First-principles data

With r²SCAN+rVV10, we obtain for In2V2Te5 (space group P-3m1) a unit-cell volume (72 atoms) of 2193 Å³.
With r2SCAN, we obtain for trigonal Co3 Fe2 Si1 (space group P-3m1, no. 164) a unit cell volume (Z = 1) of 66.96 Å³ and a volume per atom of 11.16 Å³.
Calculations on monoclinic Al1 Bi1 Ga1 Sb1 (space group Cm, no. 8) with PBE yield a cell volume V of 253.7 Å³, a number of formula units Z of 2 and a volume per atom of 31.71 Å³.
With MACE-MPA-0+D3(BJ) (machine-learned potential), we obtain for monoclinic Al1 Cu1 Se1 Te1 (space group Cc, no. 9) a conventional cell volume of 385.4 Å³ and a number of atoms in the cell of 16.
Calculations on tetragonal Cu1 Pd1 Ti1 (space group I4mm, no. 107) with r2SCAN yield a unit-cell volume (Z = 2) of 85.20 Å³.
Calculations on trigonal Al1 O4 Sb1 (space group P3<sub>2</sub>21, no. 154) with SevenNet-l3i5 (machine-learned potential) yield a cell volume V of 289.8 Å³ and a number of atoms in the cell of 18.
With LDA, we obtain for hexagonal Se1 Ti1 (space group P6<sub>3</sub>/mmc, no. 194) a unit cell volume of 64.20 Å³ and a number of formula units Z of 2.
With SevenNet-l3i5 (machine-learned potential), we obtain for tetragonal O4 Sn1 W1 (space group I4<sub>1</sub>md, no. 109) a unit cell volume (Z = 4) of 300.0 Å³ and a volume per atom of 12.50 Å³.